tetragonal CaZrN2 (space group I4_1/amd, tetragonal) was studied in DFT (PBEsol), where its unit cell volume (Z = 4) equals 206.4 Å³.

Within MACE-MPA-0 (machine-learned potential), Hf2ZrNb3N6 (space group P3m1) is found to have a unit cell volume of 137.0 Å³, a number of atoms in the cell of 12 and a volume per atom of 11.42 Å³.

hexagonal Nb3Se4 (space group P6_3/m, hexagonal) was studied in DFT (PBEsol), where its unit cell volume (14 atoms) equals 296.4 Å³ and its volume per atom equals 21.17 Å³.

trigonal Na2PdC2 (space group P-3m1, trigonal) was studied in DFT-LDA, where its unit cell volume equals 85.00 Å³ and its number of formula units Z equals 1.

Within r2SCAN meta-GGA, hexagonal MgFe6Ge6 (space group P6/mmm, hexagonal) (remark: doubtful) is found to have a unit cell volume of 180.7 Å³ and a number of atoms in the cell of 13.

Within MACE-MPA-0 (machine-learned potential), Sc4RuCu2Zn (space group R-3m) is found to have a unit cell volume (hexagonal axes) of 418.5 Å³ and a number of formula units Z of 3.

orthorhombic I (space group Fmmm, orthorhombic) was studied in r2SCAN+D3(BJ), where its unit cell volume equals 335.6 Å³ and its number of atoms in the cell equals 8.

Within r2SCAN+rVV10, trigonal CsLaTe2I (space group P-3m1, trigonal) is found to have a unit cell volume of 459.7 Å³, a number of formula units Z of 2 and a volume per atom of 45.97 Å³.

Within r2SCAN meta-GGA, La2Al3Ge (space group Pmm2) is found to have a unit cell volume (Z = 1) of 147.8 Å³.

Within r2SCAN meta-GGA, 4H-Cu is found to have a unit cell volume (4 atoms) of 45.91 Å³ and a volume per atom of 11.48 Å³.

Li5NbO5 (space group C2/m) was studied in r2SCAN+D3(BJ)-ATM, where its unit cell volume (22 atoms) equals 210.1 Å³.

Within r2SCAN+U, rhombohedral Cu11Mn13O32 (space group R3, rhombohedral) is found to have a unit cell volume (hexagonal axes, 168 atoms) of 1725 Å³.

Within r2SCANh, tetragonal NaAgF4 (space group I4/mcm, tetragonal) is found to have a unit cell volume (Z = 4) of 314.4 Å³ and a volume per atom of 13.10 Å³.

orthorhombic Hg2SiO4 (space group Fddd, orthorhombic) was studied in r2SCAN+rVV10, where its unit cell volume (56 atoms) equals 771.7 Å³.

Within DFT (PBEsol), In2AlGaSe6 (space group P1) is found to have a unit cell volume of 266.5 Å³, a number of formula units Z of 1 and a volume per atom of 26.65 Å³.

Within r2SCAN meta-GGA, tetragonal Ba5LaRu2Nb8O30 (space group P4/m, tetragonal) is found to have a unit cell volume of 627.9 Å³, a number of atoms in the cell of 46 and a volume per atom of 13.65 Å³.

tetragonal Fe9Co2Pt (space group P4/mmm, tetragonal) was studied in EAM (force field), where its unit cell volume (12 atoms) equals 138.1 Å³.

Within r2SCAN meta-GGA, orthorhombic Nb7B6C3 (space group Cmmm, orthorhombic) is found to have a unit cell volume of 337.6 Å³, a number of atoms in the cell of 32 and a volume per atom of 10.55 Å³.

Within DFT (PBEsol), monoclinic In2BAl3N6 (space group Cm, monoclinic) is found to have a unit cell volume of 267.8 Å³, a number of formula units Z of 2 and a volume per atom of 11.16 Å³.

trigonal In3Ga4V9O24 (space group P-3m1, trigonal) was studied in r2SCAN+U, where its unit cell volume equals 448.4 Å³ and its number of atoms in the cell equals 40.

Within r2SCAN meta-GGA, MgO (space group Fm-3m) is found to have a unit cell volume of 74.32 Å³ and a number of atoms in the cell of 8.

cubic La4CoIn (space group F-43m, cubic) was studied in DFT (PBE), where its unit cell volume equals 2834 Å³ and its number of atoms in the cell equals 96.

Within HSE06+D3, NdGaO3 (space group Pnma) is found to have a unit cell volume of 225.2 Å³, a number of atoms in the cell of 20 and a volume per atom of 11.26 Å³.

Within HSE06 hybrid DFT, monoclinic RbLiCuP (space group P2_1/m, monoclinic) is found to have a unit cell volume (8 atoms) of 194.5 Å³ and a volume per atom of 24.31 Å³.

Within DFT-LDA, Bi4Si3O12 (space group I-43d) is found to have a unit cell volume (Z = 4) of 1058 Å³.

rhombohedral Al5NP2As2 (space group R3m, rhombohedral) was studied in DFT (PBEsol), where its unit cell volume (hexagonal axes, 30 atoms) equals 576.3 Å³ and its volume per atom equals 19.21 Å³.

tetragonal Zr5Fe4Co (space group P4/mmm, tetragonal) was studied in r2SCAN meta-GGA, where its unit cell volume equals 162.1 Å³ and its number of atoms in the cell equals 10.

rhombohedral Cu5Sn (space group R32, rhombohedral) was studied in HSEsol, where its unit cell volume (hexagonal axes, 18 atoms) equals 235.2 Å³.

Within MACE-MPA-0 (machine-learned potential), orthorhombic La4Se3O4 (space group Amm2, orthorhombic) is found to have a unit cell volume of 463.8 Å³ and a number of formula units Z of 2.

Within DFT (PBEsol), tetragonal TiTaCo6 (space group P4/mmm, tetragonal) is found to have a unit cell volume (Z = 1) of 90.66 Å³ and a volume per atom of 11.33 Å³.

AuCd2GaO4 (space group Aem2) was studied in r2SCAN meta-GGA, where its unit cell volume (32 atoms) equals 483.8 Å³.

Na2Mg2TeO6 (space group C2221) was studied in r2SCAN meta-GGA, where its unit cell volume equals 528.4 Å³, its number of formula units Z equals 4 and its volume per atom equals 12.01 Å³.